DFT results

| compound | space group | theory | result |
|---|---|---|---|
| PdTi2TaSi4 | Pmmm | DFT (PBEsol) | unit cell volume (Z = 1) 115.4 Å³ |
| IrOs2W3Sc2 | P4/mmm | DFT (r2SCAN) | unit cell volume 127.8 Å³; number of atoms in the cell 8; volume per atom 15.97 Å³ |
| cubic aluminum monophosphide | - | MACE-MPA-0 (machine-learned potential) | unit cell volume 165.4 Å³; number of formula units Z 4 |
| SnGe | P63mc | MACE-MPA-0 (machine-learned potential) | unit cell volume 114.6 Å³; number of formula units Z 2; volume per atom 28.65 Å³ |
| Zn4Pt13La6 | Im-3m | DFT (r2SCAN) | unit cell volume (46 atoms) 918.6 Å³; volume per atom 19.97 Å³ |
| body-centered cubic elemental barium | - | DFT (PBEsol) | unit cell volume 116.0 Å³; number of atoms in the cell 2; volume per atom 57.98 Å³ |
| PtEu2PCl | R3m | DFT (r2SCAN) | unit cell volume (hexagonal axes, Z = 3) 355.9 Å³ |
| Ag3Sc2Mg2 | R-3m | r2SCAN+SOC | unit cell volume (hexagonal axes, Z = 3) 430.7 Å³ |
| AlCa3N | Pm-3m | DFT (r2SCAN) | unit cell volume (Z = 1) 117.2 Å³; volume per atom 23.44 Å³ |
| Ti2SSe3 | P-1 | r2SCAN+D3(BJ) | unit cell volume 262.1 Å³; number of atoms in the cell 12 |
| NiCo2Fe3Mn6 | Cm | DFT (PBEsol) | unit cell volume (24 atoms) 241.7 Å³ |
| CoRb5O2Se | P4/mmm | r2SCAN+rVV10 | unit cell volume (Z = 1) 275.1 Å³ |
| cubic CoSe2 | Pa-3 | DFT (r2SCAN) | unit cell volume 203.9 Å³; number of atoms in the cell 12 |
| VO2F·H2O | P1 | r2SCAN+D4 | unit cell volume 71.89 Å³; number of formula units Z 1; volume per atom 10.27 Å³ |
| Sc2Y2Te2Se3S2 | P-1 | DFT (r2SCAN) | unit cell volume 287.8 Å³; number of formula units Z 1; volume per atom 26.16 Å³ |
| Hg3Cd2Se2Te3 | Cm | SevenNet-l3i5 (machine-learned potential) | unit cell volume 683.9 Å³; number of formula units Z 2 |
| SrBON | P21/c | DFT (r2SCAN) | unit cell volume (48 atoms) 613.0 Å³ |
| AlTi3N | Cmcm | DFT (r2SCAN) | unit cell volume 276.2 Å³; number of atoms in the cell 20 |
| CuLi2KO2 | I4/mmm | DFT (r2SCAN) | unit cell volume (12 atoms) 153.6 Å³ |
| GaIn12Ca3 | P4/mmm | DFT (r2SCAN) | unit cell volume (Z = 1) 406.2 Å³ |
| HfBaSb2 | R-3m | DFT (r2SCAN) | unit cell volume (hexagonal axes) 387.2 Å³; number of formula units Z 3 |
| FeCu4Se4 | I-42m | DFT (PBEsol) | unit cell volume (18 atoms) 336.0 Å³; volume per atom 18.67 Å³ |
| Cu3Ca2O4Br2 | I4/mmm | r2SCAN+U | unit cell volume 370.0 Å³; number of atoms in the cell 22 |
| Al2Ag2La | Fmmm | hybrid DFT (HSE06) | unit cell volume (Z = 4) 434.1 Å³ |